Calculated properties

Calculations on Er11In6Si4 [I4/mmm] with DFT-r2SCAN yield an energy above hull of 0.0 meV/atom, a states at Fermi level of 0.44 per eV per atom, an unenhanced Sommerfeld coefficient of 21.6 mJ/(mol K²) and a density of 8.54 g/cm³.